| Crystal | Space group | Theory | Result |
|---|---|---|---|
| SrPdAl9 | P63/mmc | r²SCAN | Bader volume averaged over Sr sites 19.7 Å³; Bader volume averaged over Pd sites 34.0 Å³; Bader volume averaged over Al sites 16.9 Å³ |
| ordered Mg0.5Cd0.5Se | P3m1 | r2SCAN+rVV10 | Bader volume averaged over Mg sites 6.5 Å³; Bader volume averaged over Cd sites 21.5 Å³; Bader volume averaged over Se sites 35.1 Å³ |
| TiNb | P21/m | r²SCAN | Bader volume averaged over Ti sites 13.4 Å³; Bader volume averaged over Nb sites 21.8 Å³ |
| Sc2AuZn | P4/mmm | r²SCAN | Bader volume averaged over Sc sites 11.6 Å³; Bader volume averaged over Au sites 28.4 Å³; Bader volume averaged over Zn sites 23.8 Å³ |
| RbLuMgTe3 | P21/m | r2SCAN+rVV10 | Bader volume averaged over Rb sites 29.7 Å³; Bader volume averaged over Lu sites 16.1 Å³; Bader volume averaged over Mg sites 6.9 Å³; Bader volume averaged over Te sites 51.8 Å³ |
| NdCrOSe2 | C2/m | r²SCAN | Bader volume averaged over Nd sites 17.5 Å³; Bader volume averaged over Cr sites 10.2 Å³; Bader volume averaged over O sites 12.5 Å³; Bader volume averaged over Se sites 26.3 Å³ |
| BaAg2GeSe2S2 | C2 | r2SCAN+rVV10 | Bader volume averaged over Ag sites 22.5 Å³; Bader volume averaged over Ba sites 26.5 Å³; Bader volume averaged over Ge sites 13.7 Å³; Bader volume averaged over Se sites 29.8 Å³; Bader volume averaged over S sites 26.6 Å³ |
| C2H8I2N4S2 | C2/c | r2SCAN+rVV10 | Bader volume averaged over C sites 6.5 Å³; Bader volume averaged over H sites 3.4 Å³; Bader volume averaged over N sites 15.7 Å³; Bader volume averaged over S sites 27.2 Å³; Bader volume averaged over I sites 46.7 Å³ |
| MnNi2Cu | I-4m2 | r²SCAN | Bader volume averaged over Mn sites 10.4 Å³; Bader volume averaged over Ni sites 11.9 Å³; Bader volume averaged over Cu sites 11.6 Å³ |
| HfRuIrZn | F-43m | r²SCAN | Bader volume averaged over Hf sites 11.7 Å³; Bader volume averaged over Ru sites 17.6 Å³; Bader volume averaged over Ir sites 20.7 Å³; Bader volume averaged over Zn sites 11.1 Å³ |
| La2AuZn4Ge3 | P-4m2 | r²SCAN | Bader volume averaged over La sites 22.6 Å³; Bader volume averaged over Au sites 24.2 Å³; Bader volume averaged over Zn sites 15.2 Å³; Bader volume averaged over Ge sites 22.5 Å³ |
| BaAl3 | P63/mmc | r²SCAN | Bader volume averaged over Ba sites 30.2 Å³; Bader volume averaged over Al sites 26.5 Å³ |